{"formula": "δ-TaN", "sg": "Fm-3m", "xc": "DFT (r2SCAN)", "r²SCAN work of adhesion W_ad with GaN(10−10) [J/m^2]": 3.53}